Simulation summary

GGA-PBE predicts that K3Bi4As3 (space group P-3) has a calculated band gap of 0.81 eV. r²SCAN predicts that Mn2Fe2PtZn intermetallic (space group No. 129) has a calculated band gap of 0.00 eV. HSE predicts that AgSbO3 (space group No. 167) has a calculated band gap of 1.05 eV. When AgSbO3 (phase not stated) is measured, the band gap is 2.4 eV. non-SCC DFTB (tight binding) gives BN (space group No. 216) (+1.2% uniaxial strain along [110]) a calculated band gap of 8.65 eV. In experiments on unstrained BN (cubic, F-43m), the band gap is 6.1 eV.